r2SCAN with HSE06 band edges run on monocalcium aluminate in P2_1/m, Al_Ca center, growth conditions most conducive to defect formation finished: energy of formation for net charge +1 with the electron chemical potential at the VBM = -1.48 eV, energy of formation for net charge 0 with the electron chemical potential at the VBM = 3.41 eV, energy of formation for net charge -1 with the electron chemical potential at the VBM = 8.76 eV, energy of formation for net charge -2 with the electron chemical potential at the VBM = 15.31 eV, energy of formation for net charge -3 with the electron chemical potential at the VBM = 22.67 eV
r2SCAN+rVV10 with HSE06 band edges run on Bi2Se2S in R3m, Va_Se center, 3a site at x = 0, y = 0, z = 0.39, growth conditions giving the lowest defect formation energy (remark: further charges may be stable) finished: energy of formation for net charge +2 with the electron chemical potential at the VBM = -0.56 eV, energy of formation for net charge +1 with the electron chemical potential at the VBM = 0.37 eV, energy of formation for net charge 0 with the electron chemical potential at the VBM = 1.07 eV
r2SCAN with HSE06 band edges run on MgGa4O7 in C2/c, O_i center, growth conditions most conducive to defect formation finished: energy of formation for net charge +2 with the electron chemical potential at the VBM = 0.90 eV, energy of formation for net charge +1 with the electron chemical potential at the VBM = 1.41 eV, energy of formation for net charge 0 with the electron chemical potential at the VBM = 2.97 eV, energy of formation for net charge -1 with the electron chemical potential at the VBM = 5.49 eV, energy of formation for net charge -2 with the electron chemical potential at the VBM = 8.56 eV
r2SCAN with HSE06 band edges run on SrMgGe in Pnma, Ge_i center, growth conditions most conducive to defect formation finished: energy of formation for net charge +2 with the electron chemical potential at the VBM = 2.64 eV, energy of formation for net charge +1 with the electron chemical potential at the VBM = 2.48 eV, energy of formation for net charge 0 with the electron chemical potential at the VBM = 2.33 eV